Task: estimate the AFQMC result for chlorargyrite (AgCl).
Answer: volume of the unit cell 169.6 Å³ and number of formula units Z 4

Task: estimate the HSE06+D3 result for Hg$_3$AsSe$_4$Br (P6$_3$mc).
Answer: volume of the unit cell 472.7 Å³ and number of atoms in the cell 18

Task: estimate the r²SCAN+rVV10 result for Y4BiSbSe2 (P2/m).
Answer: volume of the unit cell 215.3 Å³, number of atoms in the cell 8 and volume per atom 26.91 Å³

Task: estimate the r2SCAN meta-GGA result for ZnInGeAs$_3$ (Cm).
Answer: volume of the unit cell (Z = 2) 293.5 Å³ and volume per atom 24.46 Å³

Task: estimate the r²SCAN+rVV10 result for PrAgAsP (Pnma).
Answer: volume of the unit cell 339.4 Å³, number of atoms in the cell 16 and volume per atom 21.21 Å³

Task: estimate the r2SCAN meta-GGA result for La$_2$CePt$_3$Sn$_3$ (Amm2).
Answer: volume of the unit cell 426.6 Å³ and number of atoms in the cell 18

Q: What does PET-OMat-S (machine-learned potential) give for Cu$_2$HgSnS$_2$Se$_2$ (Fmm2)?
A: The volume of the unit cell (Z = 4) is 756.3 Å³.

Q: What does DFT (PBEsol) give for ZrVC2 (R-3m)?
A: The volume of the unit cell (hexagonal axes, 12 atoms) is 127.9 Å³.

Task: estimate the rVV10 result for VSn$_2$I$_6$ (C2/m).
Answer: volume of the unit cell 698.1 Å³ and number of formula units Z 2

Q: What does DFT (PBEsol) give for YSnSb$_2$ (P4/mmm)?
A: The volume of the unit cell (4 atoms) is 116.5 Å³.

Task: estimate the DFT (PBEsol) result for Ga$_2$Al$_2$BSb$_5$ (R3m).
Answer: volume of the unit cell (hexagonal axes, Z = 3) 799.2 Å³

Q: What does HSE06 hybrid DFT give for CuGa4As3S2 (I-4m2)?
A: The volume of the unit cell (20 atoms) is 426.4 Å³.

Q: What does PET-OMAD-S+D3(BJ) (machine-learned potential) give for InGaSb2 (Ima2)?
A: The volume of the unit cell (32 atoms) is 971.9 Å³ and the volume per atom is 30.37 Å³.

Task: estimate the PET-MAD-S 1.6+D3(BJ) (machine-learned potential) result for rutile ZnF$_2$.
Answer: volume of the unit cell 68.61 Å³, number of formula units Z 2 and volume per atom 11.44 Å³

Q: What does DFT (PBE) give for ZrSiO4 (P21/m)?
A: The volume of the unit cell is 133.9 Å³ and the number of formula units Z is 2.

Task: estimate the r²SCAN+U result for CuCrO$_2$ (R$\bar{3}$m).
Answer: volume of the unit cell (hexagonal axes, Z = 3) 130.8 Å³